r²SCAN run on Sc₂OsIr (space group Fm3̄m, #225) finished: real part of the dielectric constant at a wavelength of 633 nm = -0.18, ε2 at 633 nm = 17
r²SCAN run on Cu₄Au₃Ga₂ (space group C2/m, #12) finished: real part of the dielectric constant at a wavelength of 633 nm = -14, ε2 at 633 nm = 11